compound, space group, case, method, remark, result
Au2 K1 Rb1 S1 Se1, Amm2, "biaxial ε∥ = +0.5%, (001) plane", PBEsol, -, "frequency of the lowest Γ-point optical mode (negative values denote imaginary frequencies) 21.46 cm^-1; orientationally averaged electronic relative permittivity εr,∞ 4.822; polarization-averaged long-wavelength refractive index 2.196"
Nb2 S2 Se4 Ta1, P3m1, fixed TaPt2S2Se4 cell, r2SCAN+rVV10, -, frequency of the lowest Γ-point optical mode (negative values denote imaginary frequencies) 31.33 cm^-1
Al1 La1 Zn3, I4mm, -, PET-OMat-S (machine-learned potential), -, frequency of the lowest Γ-point optical mode (negative values denote imaginary frequencies) 59.98 cm^-1
Ca2LaRuO6, P-1, -, SevenNet-l3i5+D3(BJ) (machine-learned potential), not the ground state; doubtful, frequency of the lowest Γ-point optical mode (negative values denote imaginary frequencies) 87.99 cm^-1
MgZn4SSe4, I-4m2, -, PET-OMAD-S+D3(BJ) (machine-learned potential), -, frequency of the lowest Γ-point optical mode (negative values denote imaginary frequencies) 43.47 cm^-1
B2 Co2 Mo1, I4/mmm, -, PBEsol, -, frequency of the lowest Γ-point optical mode (negative values denote imaginary frequencies) 132.8 cm^-1; phonon-limited basal-plane resistivity at 300 K 26.39 micro-ohm cm; phonon-limited resistivity along the c axis at 300 K 10.92 micro-ohm cm; λe-ph 0.417; mean free path le of conduction electrons at 300 K 4.372 nm
chalcopyrite CdGeP2, I-42d, -0.5% biaxial strain in the (001) plane, PET-OMat-S (machine-learned potential), -, frequency of the lowest Γ-point optical mode (negative values denote imaginary frequencies) 61.36 cm^-1
Sn7Sb, I-42m, -, PBEsol, -, frequency of the lowest Γ-point optical mode (negative values denote imaginary frequencies) 23.65 cm^-1
In2 Se4 Zn1, P-42m, "(001) biaxial strain, ε∥ = +2%, ε⊥ = 0", LDA, -, frequency of the lowest Γ-point optical mode (negative values denote imaginary frequencies) 53.11 cm^-1
Ag1 Ba2 O4 Y1, P4/mmm, -, PBEsol, -, "frequency of the lowest Γ-point optical mode (negative values denote imaginary frequencies) -44.76 cm^-1; orientationally averaged electronic relative permittivity εr,∞ 4.507; polarization-averaged long-wavelength refractive index 2.123; ne − no 0.072"
Au2In2Se3S, Pm, -, rVV10, -, frequency of the lowest Γ-point optical mode (negative values denote imaginary frequencies) 33.88 cm^-1
In5P2As3, Cm, at 6 GPa, MACE-MPA-0 (machine-learned potential), -, frequency of the lowest Γ-point optical mode (negative values denote imaginary frequencies) 47.49 cm^-1
Hg5 S1 Se1 Te3, R3m, -, SOGGA, -, frequency of the lowest Γ-point optical mode (negative values denote imaginary frequencies) 14.94 cm^-1
Mo9 Nb1 W2, Immm, "biaxial ε∥ = -1.5%, (010) plane", r²SCAN, -, frequency of the lowest Γ-point optical mode (negative values denote imaginary frequencies) 138.5 cm^-1
Cu2 Mg1 S1 Se3 Sn1, Cm, fixed Cu2CdSnSSe3 cell, PBEsol, -, frequency of the lowest Γ-point optical mode (negative values denote imaginary frequencies) 57.82 cm^-1
SrCaPt2Ga, Imm2, "-1.5% biaxial strain in the (010) plane, other dimensions held", r²SCAN, -, frequency of the lowest Γ-point optical mode (negative values denote imaginary frequencies) 87.59 cm^-1
orthorhombic CuGeO3, Pmma, -, HSE06+D3(BJ), not the ground state, frequency of the lowest Γ-point optical mode (negative values denote imaginary frequencies) 55.09 cm^-1
Al1 Mo2 Ru1, Immm, -, HSE06, -, frequency of the lowest Γ-point optical mode (negative values denote imaginary frequencies) 146.8 cm^-1
Cu1 F2 Li4 N1, Immm, -, HSE06, -, frequency of the lowest Γ-point optical mode (negative values denote imaginary frequencies) -160.4 cm^-1
C2 Mo1 Zr1, R3m, -, r²SCAN, -, frequency of the lowest Γ-point optical mode (negative values denote imaginary frequencies) 62.08 cm^-1
Cu3 Mg2 Sc1, P4/mmm, -, MACE-MPA-0 (machine-learned potential), -, frequency of the lowest Γ-point optical mode (negative values denote imaginary frequencies) 93.05 cm^-1
I3 Rb2 Tl1, Immm, "biaxial ε∥ = -0.75%, (001) plane", r²SCAN, -, frequency of the lowest Γ-point optical mode (negative values denote imaginary frequencies) 27.20 cm^-1
Li3 Sb1 Se2 Te2, Cmm2, -, PBEsol, -, frequency of the lowest Γ-point optical mode (negative values denote imaginary frequencies) 37.55 cm^-1
Al4 As1 N1 P2, Cm, -, MACE-MPA-0 (machine-learned potential), -, frequency of the lowest Γ-point optical mode (negative values denote imaginary frequencies) 90.61 cm^-1